Calculated properties

Task: estimate the r2SCAN+U result for CeBa<sub>2</sub>SbO<sub>6</sub> (space group C2/m).
Answer: highest phonon frequency 728 cm-1, mean phonon frequency 278 cm-1, Debye temperature of the mean phonon frequency 533 K, widest phonon gap 86 cm-1, zero point energy 51.7 meV/atom and isochoric specific heat at 298 K 0.328 J/(g K)

Q: What does r2SCAN give for epsilon-SnAg<sub>3</sub>?
A: The highest phonon frequency is 154 cm-1, the mean phonon frequency is 91 cm-1, the Debye temperature of the mean phonon frequency is 174 K, the widest phonon gap is 0 cm-1, the zero point energy is 16.8 meV/atom and the isochoric specific heat at 298 K is 0.222 J/(g K).

Task: estimate the r2SCAN result for RbAu(SeO4)2 (space group C2/m).
Answer: highest phonon frequency 996 cm-1, highest longitudinal phonon frequency at gamma 996 cm-1, mean phonon frequency 369 cm-1, Debye temperature of the mean phonon frequency 707 K, widest phonon gap 108 cm-1 and zero point energy 68.6 meV/atom

Task: estimate the r2SCAN result for CuZr<sub>2</sub>Ge<sub>4</sub> (space group Cmcm).
Answer: highest phonon frequency 259 cm-1, mean phonon frequency 168 cm-1, Debye temperature of the mean phonon frequency 323 K, widest phonon gap 0 cm-1, zero point energy 31.3 meV/atom and isochoric specific heat at 298 K 0.307 J/(g K)

Q: What does r2SCAN+rVV10 give for InAgSeS (space group Cc)?
A: The highest phonon frequency is 335 cm-1, the highest longitudinal phonon frequency at gamma is 335 cm-1, the mean phonon frequency is 148 cm-1, the Debye temperature of the mean phonon frequency is 284 K, the widest phonon gap is 40 cm-1 and the zero point energy is 27.5 meV/atom.

Task: estimate the r2SCAN result for FeTaSi (space group Pnma).
Answer: highest phonon frequency 440 cm-1, mean phonon frequency 244 cm-1, Debye temperature of the mean phonon frequency 468 K, widest phonon gap 96 cm-1, zero point energy 45.3 meV/atom and isochoric specific heat at 298 K 0.247 J/(g K)

Q: What does r2SCAN+rVV10 give for Pt2SeS3 (space group C2/m)?
A: The highest phonon frequency is 349 cm-1, the mean phonon frequency is 229 cm-1, the Debye temperature of the mean phonon frequency is 440 K, the widest phonon gap is 52 cm-1, the zero point energy is 42.6 meV/atom and the isochoric specific heat at 298 K is 0.236 J/(g K).

Task: estimate the r2SCAN result for SrGeOSe<sub>2</sub> (space group P2<sub>1</sub>2<sub>1</sub>2<sub>1</sub>).
Answer: highest phonon frequency 802 cm-1, highest longitudinal phonon frequency at gamma 802 cm-1, mean phonon frequency 216 cm-1, Debye temperature of the mean phonon frequency 413 K, widest phonon gap 161 cm-1 and zero point energy 40.1 meV/atom

Task: estimate the r2SCAN result for Lu<sub>4</sub>Ba<sub>3</sub>O<sub>9</sub> (space group R3).
Answer: highest phonon frequency 685 cm-1, mean phonon frequency 257 cm-1, Debye temperature of the mean phonon frequency 492 K, widest phonon gap 0 cm-1, zero point energy 47.7 meV/atom and isochoric specific heat at 298 K 0.271 J/(g K)

Task: estimate the r2SCAN result for MgCuLaSe<sub>3</sub> (space group P2<sub>1</sub>/m).
Answer: highest phonon frequency 271 cm-1, highest longitudinal phonon frequency at gamma 271 cm-1, mean phonon frequency 138 cm-1, Debye temperature of the mean phonon frequency 264 K, widest phonon gap 0 cm-1 and zero point energy 25.6 meV/atom

Q: What does r2SCAN+rVV10 give for As2Se3 (space group C2/m)?
A: The highest phonon frequency is 259 cm-1, the highest longitudinal phonon frequency at gamma is 255 cm-1, the mean phonon frequency is 134 cm-1, the Debye temperature of the mean phonon frequency is 257 K, the widest phonon gap is 0 cm-1 and the zero point energy is 24.9 meV/atom.
In experiments on As2Se3 (amorphous), the Debye temperature is 144 K (low-temperature limit).

Q: What does r2SCAN+U give for FeMgF<sub>6</sub> (space group P-1)?
A: The highest phonon frequency is 696 cm-1, the highest longitudinal phonon frequency at gamma is 696 cm-1, the mean phonon frequency is 304 cm-1, the Debye temperature of the mean phonon frequency is 584 K, the widest phonon gap is 0 cm-1 and the zero point energy is 56.6 meV/atom.

Task: estimate the r2SCAN result for LiMgAsO4 (space group Pnma).
Answer: highest phonon frequency 923 cm-1, highest longitudinal phonon frequency at gamma 923 cm-1, mean phonon frequency 407 cm-1, Debye temperature of the mean phonon frequency 781 K, widest phonon gap 200 cm-1 and zero point energy 75.7 meV/atom

Q: What does r2SCAN give for Dy<sub>2</sub>EuS<sub>4</sub> (space group Pnma) (remark: may be too low, without LO-TO splitting)?
A: The highest phonon frequency is 342 cm-1.

Q: What does r2SCAN give for CuRb<sub>3</sub>O<sub>2</sub> (space group P2<sub>1</sub>/c)?
A: The highest phonon frequency is 657 cm-1, the highest longitudinal phonon frequency at gamma is 657 cm-1, the mean phonon frequency is 171 cm-1, the Debye temperature of the mean phonon frequency is 328 K, the widest phonon gap is 312 cm-1 and the zero point energy is 31.8 meV/atom.

Q: What does r2SCAN give for Ho<sub>3</sub>NdS<sub>6</sub> (space group P2<sub>1</sub>/m)?
A: The highest phonon frequency is 353 cm-1, the highest longitudinal phonon frequency at gamma is 353 cm-1, the mean phonon frequency is 185 cm-1, the Debye temperature of the mean phonon frequency is 354 K, the widest phonon gap is 9 cm-1 and the zero point energy is 34.3 meV/atom.

Task: estimate the r2SCAN+rVV10 result for AgPSe<sub>3</sub> (space group C2/m).
Answer: highest phonon frequency 474 cm-1, mean phonon frequency 163 cm-1, Debye temperature of the mean phonon frequency 313 K, widest phonon gap 70 cm-1, zero point energy 30.3 meV/atom and isochoric specific heat at 298 K 0.307 J/(g K)

Q: What does r2SCAN give for monoclinic YKRb<sub>2</sub>F<sub>6</sub>?
A: The highest phonon frequency is 466 cm-1, the mean phonon frequency is 181 cm-1, the Debye temperature of the mean phonon frequency is 348 K, the widest phonon gap is 120 cm-1, the zero point energy is 33.7 meV/atom and the isochoric specific heat at 298 K is 0.554 J/(g K).

Task: estimate the r2SCAN+U result for CoNa4O6Te (space group #13).
Answer: highest phonon frequency 681 cm-1, highest longitudinal phonon frequency at gamma 679 cm-1, mean phonon frequency 327 cm-1, Debye temperature of the mean phonon frequency 627 K, widest phonon gap 9 cm-1 and zero point energy 60.8 meV/atom